DFT results

Task: estimate the DFT (r2SCAN) result for ZnAu4Mg5 (P4/mmm).
Answer: Im ε_inter at ħω = 0.5 eV 77, Im ε_inter at ħω = 0.75 eV 35, Im ε_inter at ħω = 1 eV 36, Im ε_inter at ħω = 1.25 eV 41, Im ε_inter at ħω = 1.5 eV 36 and Im ε_inter at ħω = 2 eV 11

Q: What does EAM (force field) give for Ag5CuNi2 (P2/m)?
A: The atomic volume is 15.3 Å3/atom.

Task: estimate the hybrid DFT (HSE06) result for BiNi6V (P4/mmm).
Answer: lowest zone-centre optic mode frequency (negative when imaginary) 66.17 cm⁻¹

Task: estimate the PBEsol+D3(BJ) result for C4H12P10S8 (P-1).
Answer: electron band mass 1.12 m_0

Q: What does DFT (r2SCAN) give for PtLi (P-6m2)?
A: The C11 is 298 GPa, the C12 is 127 GPa, the C13 is 46.1 GPa, the C33 is 173 GPa and the C44 is 27.4 GPa.

Task: estimate the r²SCAN+U+rVV10 result for MnF3 (P2_12_12_1).
Answer: calculated density 3.89 g/cm³ and formation energy ΔEcp relative to the most competing phases 75 meV atom⁻¹
In experiments on MnF3 (triclinic, distorted rhombohedral, P-1), the density is 3.66 g/cm³ (powder, X-ray diffraction).

Q: What does DFT (PBEsol) give for AuCa2 (I4/mmm) (remark: doubtful)?
A: The electronic DOS in a window of about ±0.2 eV centered on the Fermi energy is 0.744 states/eV per atom and the average vF is 4.999 10⁵ m/s.

Task: estimate the DFT (r2SCAN) result for Sn3Au4AgBa2 (P-4m2).
Answer: mean net atomic charge of Ba from Bader analysis 1.34 e, mean net atomic charge of Ag from Bader analysis -0.04 e, mean net atomic charge of Au from Bader analysis -0.90 e and mean net atomic charge of Sn from Bader analysis 0.32 e

Q: What does PBEsol, with HSE06's band energies give for Ga2SiTe (P-4m2) (carriers: electrons)?
A: The relative contribution of acoustic phonons to the resistivity for conduction electrons, to the nearest 5 per cent is 20 %, the m*_DOS (electrons, HSE06 bands) is 0.33 m_0 and the valley factor (electrons) is 1.0.

Task: estimate the r²SCAN+rVV10 result for HgMgSe2 (Pmn2_1).
Answer: occupation n_5d per Hg atom 10, occupied Hg 5d band center relative to the valence band maximum -6.36 eV, occupation n_4p per Se atom 5.2 and occupied Se 4p band center relative to the valence band maximum -2.19 eV

Q: What does DFT (r2SCAN) give for Mg3TeO6 (R3)?
A: The √⟨u²⟩ per Cartesian component for Mg at 298 K is 0.071 Å, the √⟨u²⟩ per Cartesian component for Te at 298 K is 0.050 Å and the √⟨u²⟩ per Cartesian component for O at 298 K is 0.070 Å.

Task: estimate the r²SCAN+rVV10 result for BeLuKSe3 (Cmcm).
Answer: distance between the nearest beryllium and selenium atoms 2.22 Å, distance between the nearest lutetium and selenium atoms 2.77 Å and distance between the nearest potassium and selenium atoms 3.29 Å

Q: What does hybrid DFT (HSE06) give for Rb2U3O20I4 (P-1)?
A: The calculated band gap is 4.05 eV.

Task: estimate the hybrid DFT (HSE06) result for the Se_N defect in amorphous N57.14Si42.86 (⟨…⟩ over sites) (remark: this method failed its lab check in oxides; a learned potential made the glass; only 3 of 6 sites gave a value).
Answer: Hubbard correlation energy U_eff of the center with charge 0 -0.39 eV

Q: What does DFT (PBEsol) give for Hf2ZnC (Cmcm)?
A: The incompressibility is 148 GPa.

Task: estimate the DFT (r2SCAN) result for HfNb6Mo2 (C2/m).
Answer: mean Hf Bader volume 15.7 Å3, mean Nb Bader volume 17.5 Å3 and mean Mo Bader volume 19.9 Å3

Q: What does r²SCAN+U+rVV10 give for FeTlCl5 (P-1)?
A: The EFG tensor eigenvalue Vzz for Fe is -3.33 ×10²¹ V/m² and the Fe-site field-gradient asymmetry parameter is 0.76.

Q: What does DFT (r2SCAN) give for GdU4N4S5 (I4/mmm)?
A: The net magnetization is 0.15 μB per atom.

Task: estimate the r²SCAN+rVV10 result for Bi2Ba5P (C2/c).
Answer: mean net atomic charge of Ba from Bader analysis 1.15 e, mean net atomic charge of Bi from Bader analysis -1.91 e and mean net atomic charge of P from Bader analysis -1.93 e

Q: What does DFT (r2SCAN) give for IrZnBa3O6 (C2/c)?
A: The magnetic polarization J is 0.068 T.

Q: What does DFT (r2SCAN) give for Cs2ZnOsC6N6 (Fm-3m)?
A: The EFG tensor eigenvalue Vzz for Cs is 0.00 ×10²¹ V/m², the EFG tensor eigenvalue Vzz for Zn is 0.00 ×10²¹ V/m², the EFG tensor eigenvalue Vzz for Os is 0.00 ×10²¹ V/m², the EFG tensor eigenvalue Vzz for C is -5.90 ×10²¹ V/m², the C-site field-gradient asymmetry parameter is 0.00 and the EFG tensor eigenvalue Vzz for N is -5.67 ×10²¹ V/m².

Task: estimate the DFT (r2SCAN) result for LaIr5P2 (Immm).
Answer: calculated band gap 0.00 eV

Q: What does DFT (r2SCAN) give for Zr2Se (P6_3/mmc)?
A: The density of electronic states at εF is 0.47 per eV per atom.

Task: estimate the HISS result for the Fe_Pt defect (next to 3 Hf, 1 In and 8 Pt) in InPt4Hf (P2_1/m) (site fraction 1/16).
Answer: electronic DOS in a window of about ±0.4 eV centered on the Fermi energy 0.226 states/eV per atom, spin polarisation near the Fermi level -10.97 %, M_tot per cell 3.733 μB and largest single-site spin moment (m_max) 3.547 μB

Q: What does DFT (r2SCAN) give for CeFe2P2 (I4/mmm)?
A: The occupation n_5d per Ce atom is 2.5, the occupation n_4f per Ce atom is 1.1, the EF-referenced center of mass of the occupied Ce 4f partial DOS is -0.52 eV, the occupation n_3d per Fe atom is 7.0, the EF-referenced center of mass of the occupied Fe 3d partial DOS is -2.25 eV and the occupation n_3p per P atom is 3.6.

Q: What does DFT (r2SCAN) give for In6S7 (P21/m)?
A: The maximum phonon frequency is 317 cm⁻¹, the phonon band center is 167 cm⁻¹, the TD derived from the average phonon frequency is 319 K, the largest gap in the vibrational density of states (VDOS) is 0 cm⁻¹, the zero-point vibrational energy is 31.0 meV atom⁻¹ and the isochoric specific heat capacity (298 K) is 0.332 J/g·K.

Task: estimate the DFT (r2SCAN) result for Bi2Ba6Te3O18 (Immm).
Answer: electron band mass 0.54 m_0

Q: What does r²SCAN+D4 give for Ga2SeS (P-3m1)?
A: The interlayer sliding barrier is 1.17 meV/Å².

Task: estimate the DFT (PBEsol) result for AlHf4GeB2 (Amm2).
Answer: electronic DOS in a window of about ±0.4 eV centered on the Fermi energy 0.600 states/eV per atom

Task: estimate the r²SCAN+rVV10 result for C6H10N4O4 (P-1).
Answer: conduction-band density-of-states effective mass 4.2 m_0, effective density of states in the conduction band at room temperature 2.2e+20 cm^-3, ΔE to next CB 0.19 eV, valence-band density-of-states effective mass 26 m_0, effective valence band density of states (300 K) 3.4e+21 cm^-3 and energy offset between the first and second valence bands 0.01 eV

Task: estimate the hybrid DFT (HSE06) result for BiInO4 (P2/c).
Answer: calculated smallest direct gap 1.10 eV and calculated E_gap with SO coupling 1.14 eV

Task: estimate the DFT (r2SCAN) result for BiGaAu6Ba2 (C2/m).
Answer: lightness (L*) 80, CIE a* 1, CIELAB b* 3 and C* (CIELAB color) 3